First-principles data

r2SCAN predicts that Ti₅CoAs₂ in I4/mcm, no. 140 has an exchange stiffness of 1.3 pJ/m.